Fe6CN (R-3) by r²SCAN → N quadrupolar coupling constant CQ (absolute value) 0.379 MHz, highest nuclear quadrupole resonance frequency of nitrogen 0.284 MHz
DyAuSn intermetallic (P63mc, #186) by r²SCAN → bulk modulus B 87 GPa
RbAcS2O8 (P-1, #2) by HSE → calculated band gap 7.77 eV
Ba2CrNbO6 (barium chromium niobium oxide) (Fm-3m, #225) by r2SCAN+U and HSE06 → wavenumber of the most intense infrared band 303 1/cm, absolute infrared intensity of the most intense band 10509 km/mol, total IR intensity 14088 km/mol, highest polar longitudinal optical phonon frequency 706 1/cm
CuNb3O8 (copper niobium oxide) (P21/c, #14) by HSE06 + SOC → relaxation-time-normalized electrical conductivity of the undoped crystal along its most conductive axis at 900 K 0.00019 ×10¹⁸ per Ω m s
La4RhGa3 intermetallic (Pmm2, #25) by r²SCAN → shear modulus G 18.4 GPa, Young's modulus of elasticity 49.8 GPa, Poisson ratio 0.35, mass density 6.75 g cm⁻³, B 56.0 GPa, universal anisotropy index A^U 0.52
AlCdAsSe (Pca21, #29), carriers: holes by HSE → hole density-of-states effective mass (HSE06) 0.59 mₑ, assured DOS mass md* for holes from HSE06 0.59 mₑ, hole Fermi surface complexity factor (HSE06) 0.8, assured hole complexity factor calculated with the HSE06 hybrid functional 0.8
Fe4Pd5Ag intermetallic (P4/mmm, #123) by r²SCAN → calculated band gap 0.00 eV
Pr2BiN (praseodymium bismuth nitride) (P4/nmm, #129), negative charge carriers (e⁻) by r2SCAN + SOC (remark: The undoped crystal's own electrons and holes change the coefficient by 10 μV/K or more up to 10²⁰ per cm³ at 300 K, up to 10²⁰ at 600 K and up to 10²¹ at 900 K, and the second set's often at heavier doping and lower temperature too. Those values, of which some even have their sign reversed, hang on the overlap, and on giving electrons and holes the same relaxation time. r2SCAN can close a real gap. In the DFT code and without spin-orbit coupling, HSE06 gives these bands no gap) → thermopower at 600 K for a doping level of 1e+18 cm⁻³ 1 μV/K, thermopower at 600 K for a doping level of 1e+19 cm⁻³ 0 μV/K, thermopower at 600 K for a doping level of 1e+20 cm⁻³ -9 μV/K, thermopower at 600 K for a doping level of 1e+21 cm⁻³ -54 μV/K
InSn intermetallic (P4/mmm, #123), [100] axis strained uniaxially by -1% by HSE (remark: doubtful: the k-mesh, or the interpolation on it, may be too coarse) → cell volume per atom 27.0 A^3/atom
Sc3CoSi3 (scandium cobalt silicide) (C2/m, #12) by r²SCAN → bulk modulus B 117 GPa
LaPt2SnSb (lanthanum platinum tin antimonide) (P4/nmm, #129), 121Sb Mössbauer parameters by r²SCAN → Sb isomer shift relative to InSb 2.00 mm/s, quadrupole coupling eQV_zz at the Sb site -1.03 mm/s, main component Vzz of the EFG tensor at Sb 2.35 ×10²¹ V/m², EFG asymmetry parameter η at the Sb site 0.00
C54 titanium digermanide, (100) biaxial strain, ε∥ = +2%, ε⊥ = 0 by HSE → calculated band gap 0.00 eV; vs lab value: unstrained TiGe2 (Fddd): band gap 0 eV (metallic, no gap)
Bi5FeTi3O15 (bismuth iron titanium oxide) (Cm, #8) by r2SCAN+U → mass density 7.80 g cm⁻³
Cd2Sn2Se3Te (C2/m, #12), at a pressure of 1 GPa by r²SCAN → cell volume per atom 25.9 A^3/atom
Bi2PbTe2Se2 (P2/m, #10) by r2SCAN+rVV10 → direction-averaged hole mass mh (harmonic mean) 0.212 mₑ